Computed values

At the r2SCAN level, CoZnInGa (No. 102) shows a calculated E_gap of 0.00 eV. According to HISS, Ag4CuZn5 (No. 123) has a calculated E_gap of 0.00 eV. According to DD-r2SCANH+SOC, Sr3Ca3PbS8 (No. 166) has a calculated E_gap of 1.55 eV. At the HSE06 level, CoRh2Ir (No. 8) shows a calculated E_gap of 0.00 eV.